Calculations on KFeRhSe3 (P-1) with r2SCAN yield an energy above hull of 17 meV/atom, a cohesive energy of 3.84 eV/atom and a density of 5.15 g/cm³.
With r2SCAN, we obtain for MgP8N14 (Cmcm) a bulk over shear modulus of 1.33, a longitudinal sound speed of 8.87 km/s, a transverse sound speed of 5.43 km/s, a mean sound speed of 6.00 km/s, a Debye temperature of 810 K and a minimum lattice thermal conductivity of 2.3 W/(m K).
With MACE-MPA-0 (machine-learned potential), we obtain for RuNi4Al5 (P4/m) a shear modulus (Hill average) of 79.71 GPa, a Young's modulus (Hill average) of 207.2 GPa, an elastic constant C11 of 272.2 GPa, an elastic constant C12 of 97.29 GPa, an elastic constant C13 of 143.9 GPa and an elastic constant C33 of 240.0 GPa.
With PBEsol on HSE06 bands + spin-orbit coupling, we obtain for WSSe (R3m) (2 GPa) an electron mobility at 300 K (mean over directions) of 782.4 cm²/(V s), an electron mobility at 300 K (in the basal plane) of 720.7 cm²/(V s), an electron mobility at 300 K (along c) of 905.7 cm²/(V s), a hole mobility at 300 K (mean over directions) of 533.5 cm²/(V s), a hole mobility at 300 K (in the basal plane) of 653.4 cm²/(V s) and a hole mobility at 300 K (along c) of 293.9 cm²/(V s).
Calculations on MgPd14Pt (P4/mmm) with r2SCAN yield a mean Bader charge (Mg) of 1.62 e, a mean Bader charge (Pd) of -0.10 e and a mean Bader charge (Pt) of -0.23 e.
With r2SCAN, we obtain for K2B6H6 (Fm-3m) a field gradient's asymmetry (H) of 0.00, a quadrupole coupling size (H) of 0.134 MHz and a highest NQR line (H) of 0.100 MHz.
With r2SCAN, we obtain for a neutral v_Fe center in Ba2TiFeO6 (Fm-3m) (calculated in a cell of 40 atoms) a density of states within about 0.4 eV of the Fermi level of 0.188 states/eV per atom and a largest spin moment on one atom of 2.595 μB.
With r2SCAN+rVV10, we obtain for C8H2O3Br2 (P-1) an electron density of states mass of 5.9 m_e, an effective density of conduction states at 300 K of 3.6e+20 per cm³, a distance to the next conduction band of 0.07 eV, a hole mass of 3.8 m_e, a hole density of states mass of 5.0 m_e and an effective density of valence states at 300 K of 2.8e+20 per cm³.
With r2SCAN+rVV10, we obtain for C12H12Cl4N2O2U (P-1) a field gradient Vzz (N) of 1.65 ×10²¹ V/m², a field gradient's asymmetry (N) of 0.82, a quadrupole coupling size (N) of 0.814 MHz, a highest NQR line (N) of 0.777 MHz, a field gradient Vzz (U) of 74.9 ×10²¹ V/m² and a field gradient's asymmetry (U) of 0.09.
With r2SCAN, we obtain for Gd10Si8O3 (P6/mmm) a magnetisation of 1.61 T and a spin polarisation at Fermi level of 36 %.
Calculations on Zn5MnO4(BO3)2 (Pmc2_1) with r2SCAN+U yield a nearest neighbours (B–O) of 1.35 Å, a nearest neighbours (Zn–O) of 1.87 Å and a nearest neighbours (Mn–O) of 1.95 Å.
With r2SCAN+rVV10, we obtain for C14H12N2O4S (P21) a mean Bader charge (C) of 0.02 e, a mean Bader charge (H) of 0.10 e, a mean Bader charge (O) of -0.93 e, a mean Bader charge (N) of -0.41 e and a mean Bader charge (S) of 3.09 e.
Calculations on Li2Se (lithium selenide) (Pn-3m) with PBEsol (remark: doubtful: the cell is unstable against strain in DFT) yield an elastic constant C11 of 16.53 GPa, an elastic constant C12 of 21.71 GPa and an elastic constant C44 of 4.03 GPa.
With r2SCAN with HSE06 band edges, we obtain for a S_B center in BaBiBS4 (C2/m) a transition level above valence band (+1/-1) of 1.40 eV and a transition level below conduction band (+1/-1) of 1.39 eV.
With r2SCAN, we obtain for NaCoIO6 (P312) an energy above hull of 16 meV/atom, a cohesive energy of 3.57 eV/atom, a density of 4.60 g/cm³ and a formation energy with spin-orbit coupling of -0.883 eV/atom.
Calculations on C6H16N6NiS2 (P-1) with r2SCAN+rVV10 yield an energy above hull of 196 meV/atom, a cohesive energy of 4.09 eV/atom and a density of 1.74 g/cm³.